Simulation summary

Co₃Ge₂ [P-6m2]
functional: DFT (r2SCAN)
reflectance (450 nm): 48 %
reflectance (550 nm): 51 %
reflectance (633 nm): 52 %
reflectance (650 nm): 53 %

Nb₅Rh₄Zn [P4/mmm]
functional: DFT (r2SCAN)
reflectance (450 nm): 59 %
reflectance (550 nm): 62 %
reflectance (633 nm): 60 %
reflectance (650 nm): 60 %